DFT results

1. Ta3Re (#123): r²SCAN volume of the conventional unit cell 68.20 Å³, number of formula units Z 1
2. CsCrWCl6 (#8): HSE volume of the conventional unit cell (Z = 2) 600.7 Å³, volume per atom 33.37 Å³
3. Cu2GeSe2Te (#44): MACE-MPA-0 (machine-learned potential) volume of the conventional unit cell (Z = 2) 288.0 Å³
4. Hf2FeSi (#63): MACE-MPA-0 (machine-learned potential) volume of the conventional unit cell (16 atoms) 259.0 Å³
5. baddeleyite-type hafnium oxide: LDA volume of the conventional unit cell (12 atoms) 132.4 Å³
6. Ag16BiAl7B8O32 (#82): HSE volume of the conventional unit cell 1436 Å³, number of formula units Z 2, volume per atom 11.22 Å³
7. Sr4Ag (Pm-3m): HSE volume of the conventional unit cell (Z = 1) 255.0 Å³, volume per atom 51.00 Å³
8. chalcopyrite CuInSe2 (I-42d): MACE-MPA-0 (machine-learned potential) volume of the conventional unit cell 406.8 Å³, number of atoms in the cell 16, volume per atom 25.43 Å³
9. ordered Mg0.5Hg0.5Se (#12): r2SCAN+rVV10 volume of the conventional unit cell (8 atoms) 194.3 Å³, volume per atom 24.29 Å³
10. Nb2MoAl9 (#69): r²SCAN volume of the conventional unit cell 741.7 Å³, number of atoms in the cell 48
11. Cs2Pd3S4 (Fmmm): GGA-PBEsol volume of the conventional unit cell 933.5 Å³, number of atoms in the cell 36
12. AgNO3 (R3c): r2SCAN+D4 volume of the conventional unit cell (hexagonal axes) 367.8 Å³, number of atoms in the cell 30
13. ZnWN2 (P63mc): r²SCAN volume of the conventional unit cell (Z = 2) 84.40 Å³
14. CZTS (#5): LDA volume of the conventional unit cell (16 atoms) 306.7 Å³
15. BeMnAl2O6 (#33): HSE volume of the conventional unit cell 337.2 Å³, number of formula units Z 4
16. TaRu2Co (#123): r²SCAN volume of the conventional unit cell (Z = 1) 54.49 Å³
17. alpha-aluminum: GGA-PBEsol volume of the conventional unit cell 64.95 Å³, number of atoms in the cell 4
18. Pd2CuIn (#123): PET-OMAD-S (machine-learned potential) volume of the conventional unit cell 59.82 Å³, number of formula units Z 1
19. Y5Bi4Te (#87): r2SCAN+rVV10 volume of the conventional unit cell 614.4 Å³, number of atoms in the cell 20, volume per atom 30.72 Å³
20. TaRh2Ir8 (#12): r²SCAN volume of the conventional unit cell (22 atoms) 316.4 Å³
21. Mg3RhIr2Sn3 (#189): r²SCAN volume of the conventional unit cell 161.1 Å³, number of atoms in the cell 9
22. Ti2Tl (I4/mmm): GGA-PBEsol volume of the conventional unit cell (6 atoms) 109.1 Å³
23. full-Heusler NbFe2Al: GGA-PBEsol volume of the conventional unit cell 200.0 Å³, number of atoms in the cell 16
24. Sc2NiAl (Pmm2): r²SCAN volume of the conventional unit cell 70.88 Å³, number of atoms in the cell 4